## TaCu3Te3Se in No. 160
r2SCAN+rVV10 results
magnetic moment per formula unit: 0.00 μB

## Be4ZnO5 in No. 82
r2SCAN+U results
magnetic moment: 0.00 μB/formula unit

## NaCl-type LaO
GGA-PBE results
total spin moment: 0.00 μB per formula unit

## La6GdSe8 in Fm-3m
PBEsol+SOC results
remark: another spin order may be lower
magnetic moment: 6.68 μB per formula unit

## Li6Fe5NiO12 in C2/m
r²SCAN results
remark: another spin order may be lower
total spin moment: 25.99 μB per formula unit

## Cu2FeSnS4 in P-42m
r²SCAN results
remark: other calculations of this phase find no net moment
total spin moment: 4.00 μB per formula unit

## Sc2V4O9 in P2/c
r2SCAN+U results
M_tot: 0.00 μB per formula unit

## Cu2TlRbGe2S6 in No. 103
HSE results
magnetic moment per formula unit: 0.00 μB

## V2OS3 in No. 12
r2SCAN+rVV10 results
remark: the magnetic order is undecided
net moment: 2.02 μB/formula unit

## Al3AgTi2 in No. 166
HSE results
total spin moment per formula unit: 2.02 μB

## W2(PO4)3 in P21/c
r2SCAN+U results
magnetic moment: 0.00 μB per formula unit

## Li4RbF5 in No. 129
r2SCAN0 results
net magnetic moment: 0.00 μB per formula unit

## YSr2SbO6 in No. 225
r2SCANh results
net moment: 0.00 μB/formula unit

## Ta2MgO6 in No. 60
r²SCAN results
total spin moment: 0.00 μB/formula unit

## PdAsS in No. 29
GGA-PBEsol results
magnetic moment per formula unit: 0.00 μB

## ZnCu in No. 129
r²SCAN results
net magnetic moment: 0.00 μB/formula unit

## Hf2VSe6 in C2/m
DFT-LDA results
total spin moment per formula unit: 1.14 μB

## Mn3CoN4 in No. 12
r²SCAN results
M_tot per f.u.: 0.00 μ_B

## TiOI2 in No. 44
optB86b-vdW results
total spin moment: 0.00 μB/formula unit

## MgLi2SiTe4 in No. 82
r²SCAN results
magnetic moment: 0.00 μB/formula unit

## VCa5O6 in No. 12
r2SCAN+U results
magnetic moment per formula unit: 0.00 μB

## Pd3As2S6 in No. 164
rev-vdW-DF2 results
net magnetic moment: 0.00 μB/formula unit

## CrTiAg2S4 in No. 10
HSE results
remark: doubtful; another spin order may be lower
magnetic moment: 2.00 μB per formula unit

## BiFeTiNaO6 in No. 146
OFR2 results
remark: another spin order may be lower
total magnetic moment: 3.13 μB/formula unit